DFT results

compound  space group  functional  result
ZrNiAs  P63/mmc  HSE12s  cell volume V 94.11 Å³; number of atoms in the cell 6; volume per atom 15.68 Å³
chalcostibite copper antimony disulfide  -  MACE-MPA-0+D3(BJ) (machine-learned potential)  unit cell volume 322.8 Å³; number of formula units Z 4; volume per atom 20.18 Å³
HgZnSSe  P3m1  Stillinger-Weber (force field)  unit cell volume 95.07 Å³; number of formula units Z 1
NbAg3  Pm-3m  DFT-PBEsol  cell volume V (Z = 1) 69.06 Å³